Calculated properties

When Zr5As2Te4 (R-3m) is calculated with DFT (r2SCAN), the shear modulus is 27 GPa and the Young's modulus is 68 GPa.
When NiAsO3 (P-1) is calculated with r²SCAN+U, the shear modulus is 53 GPa and the Young's modulus is 135 GPa.
We ran DFT (r2SCAN) on half-Heusler HfRhAs (F-43m, No. 216) and found that its shear modulus is 61 GPa and its Young's modulus is 164 GPa.
When cubic MnFe (Pm-3m, No. 221) is calculated with DFT (r2SCAN), the shear modulus is 76 GPa and the Young's modulus is 187 GPa.
We ran DFT (r2SCAN) on monoclinic LaYCo2Si4 (Pm, No. 6) and found that its shear modulus is 72.6 GPa, its Young's modulus is 182 GPa, its Poisson ratio is 0.25, its density is 5.59 g/cm³, its hydrostatic bulk modulus is 123 GPa and its universal anisotropy index is 0.14.
We ran DFT (r2SCAN) on willemite-type Zn2GeO4 and found that its shear modulus is 30 GPa and its Young's modulus is 83 GPa.
We ran DFT (r2SCAN) on cubic NiSbS (P2_13, No. 198) and found that its shear modulus is 57 GPa and its Young's modulus is 144 GPa.
We ran DFT (r2SCAN) on MnIr2Zn (Fm-3m) and found that its shear modulus is 107 GPa, its Young's modulus is 278 GPa, its Poisson ratio is 0.30, its density is 15.4 g/cm³, its hydrostatic bulk modulus is 232 GPa and its universal anisotropy index is 1.2.